Simulation summary

[PBEsol] WMo4Si3 (I4/mcm): volume of the conventional unit cell = 452.1 Å³, number of atoms in the cell = 32
[PBEsol+D3(BJ)] MgAg2In (Fm-3m): volume of the conventional unit cell = 278.2 Å³, number of formula units Z = 4
[PBE] V4Ni4PbSi3 (P-43m): volume of the conventional unit cell (Z = 1) = 177.2 Å³
[EAM (force field)] CoNiCu (I4mm): volume of the conventional unit cell (Z = 2) = 67.61 Å³